{"formula": "monoclinic Ca2ZrSnN4", "sg": "P2/m", "case": "6 GPa", "xc": "r2SCAN", "remark": "without LO-TO splitting", "highest optical phonon frequency at Γ [1/cm]": 646}
{"formula": "cubic ZnIr2Ga", "sg": "Fm-3m", "case": "constrained to the ZnCo2Ga lattice", "xc": "N12", "remark": "without LO-TO splitting", "highest optical phonon frequency at Γ [1/cm]": 301}
{"formula": "cubic PdIn2", "sg": "Fm-3m", "xc": "LDA", "remark": "without LO-TO splitting", "highest optical phonon frequency at Γ [1/cm]": 162}
{"formula": "Hg5S2Se3", "sg": "Imm2", "xc": "PET-MAD-S 1.6 (machine-learned potential)", "remark": "without LO-TO splitting", "highest optical phonon frequency at Γ [1/cm]": 256}
{"formula": "hexagonal K2AgCuTe2", "sg": "P-6m2", "xc": "PET-MAD-S 1.6+D3(BJ) (machine-learned potential)", "remark": "without LO-TO splitting", "highest optical phonon frequency at Γ [1/cm]": 176}
{"formula": "orthorhombic ordered Mo0.5W0.5Ge2", "sg": "Cmmm", "case": "9 GPa", "xc": "r2SCAN", "remark": "without LO-TO splitting", "highest optical phonon frequency at Γ [1/cm]": 286}
{"formula": "tetragonal IrIn6", "sg": "P4/mmm", "case": "1 GPa", "xc": "PBEsol", "remark": "without LO-TO splitting", "highest optical phonon frequency at Γ [1/cm]": 164}
{"formula": "tetragonal W5Nb", "sg": "P4/mmm", "xc": "PBEsol", "remark": "without LO-TO splitting", "highest optical phonon frequency at Γ [1/cm]": 258}
{"formula": "Ta3Nb2", "sg": "R-3m", "xc": "r2SCAN", "remark": "without LO-TO splitting", "highest optical phonon frequency at Γ [1/cm]": 185}
{"formula": "cubic AuIn2", "sg": "Fm-3m", "xc": "PBEsol", "remark": "without LO-TO splitting", "highest optical phonon frequency at Γ [1/cm]": 120}
{"formula": "cubic RuRhP", "sg": "F-43m", "xc": "PET-OMAD-S (machine-learned potential)", "remark": "without LO-TO splitting", "highest optical phonon frequency at Γ [1/cm]": 349}
{"formula": "rhombohedral ZnInAsTe", "sg": "R3m", "xc": "r²SCANh", "remark": "without LO-TO splitting", "highest optical phonon frequency at Γ [1/cm]": 228}